Simulation summary

PbO (space group P4/nmm) by r2SCAN -> cell volume V (Z = 2) 84.76 Å³
Mn-Co-Pt compound Mn₃Co₄Pt₃ (space group P3m1) by MACE-MPA-0 (machine-learned potential) -> unit cell volume 129.6 Å³, number of formula units Z 1, volume per atom 12.96 Å³
Au-Ni-Sn compound Au₃Ni₃Sn₂ (space group P6̄m2) by MACE-MPA-0 (machine-learned potential) -> unit cell volume 132.7 Å³, number of atoms in the cell 8, volume per atom 16.59 Å³
Mn-Co-Ni compound MnCoNi₄ (space group Pmm2) by MEAM (force field) -> cell volume 67.20 Å³, number of atoms in the cell 6
bismuth telluride (Bi₂Te₃) (space group P3̄m1) by PET-OMAD-S+D3(BJ) (machine-learned potential) -> unit cell volume (5 atoms) 160.4 Å³
LiMgF3 (space group Pm-3m) by PET-MAD-S 1.6 (machine-learned potential) -> volume of the conventional unit cell 45.67 Å³, number of atoms in the cell 5
Pb4SnSeTe4 (space group I4mm) by PET-OMat-S (machine-learned potential) -> volume of the unit cell 682.1 Å³, number of atoms in the cell 20
Rb3Tl3Cr2Se6 (space group P-62m) by PBE -> unit cell volume 500.5 Å³, number of atoms in the cell 14
ordered Cs₀.₅Rb₁.₅TlAgTe₂ (space group Pm) by r2SCAN+SOC -> conventional cell volume 467.6 Å³, number of atoms in the cell 12
iron boride (FeB) (space group Cmcm) by BEEF-vdW -> conventional cell volume 64.76 Å³, number of atoms in the cell 8
Y-Mg-Zn compound Y₄Mg₃Zn (space group Im3̄m) by r2SCAN -> unit cell volume 421.3 Å³, number of formula units Z 2, volume per atom 26.33 Å³
Rb-Sr-Bi compound RbSrBi (space group F4̄3m) by r2SCAN -> cell volume (12 atoms) 574.7 Å³
C15 Al₂La by r2SCAN -> volume of the unit cell (Z = 8) 538.1 Å³
BeMgP₂O₇ (space group P1) by HSE06 -> volume of the unit cell 140.0 Å³, number of atoms in the cell 11, volume per atom 12.73 Å³
face-centered cubic Ni by PBEsol -> unit cell volume (4 atoms) 41.45 Å³
thallium aluminum titanium oxide (TlAlTi₂O₆) (space group Cmcm) by r2SCAN+rVV10 -> cell volume V (40 atoms) 531.2 Å³
thallium lead bromide (Tl₂PbBr₄) (space group C2/m) by r2SCAN -> cell volume V 509.6 Å³, number of atoms in the cell 14
Mn2ZnAs2 (space group P-3m1) by revPBE+D3 (remark: D3 may have made this false) -> volume of the unit cell 86.15 Å³, number of atoms in the cell 5
mercury gallium aluminum sulfide (HgGaAlS₄) (space group I4̄) by r2SCAN -> conventional cell volume (Z = 2) 319.9 Å³
TiLiB (space group Cmcm) by BEEF-vdW (remark: doubtful: it relaxed to a cell whose proportions differ from the given one's by over 8%) -> volume of the conventional unit cell 149.8 Å³, number of atoms in the cell 12
Sc₄GeSe₂ (space group Cmcm) by r2SCAN -> unit cell volume (Z = 4) 594.4 Å³
MgAl2SnSb4 (space group I-4) by r2SCAN+rVV10 -> unit cell volume (Z = 2) 504.8 Å³
hexagonal Li₃Sb (space group P6₃/mmc) by r2SCAN (remark: doubtful: the cell isn't fully relaxed) -> volume of the unit cell 157.6 Å³, number of formula units Z 2
titanium tantalum carbide (Ti₃Ta₅C₄) (space group P3m1) by PBEsol -> volume of the conventional unit cell 157.3 Å³, number of formula units Z 1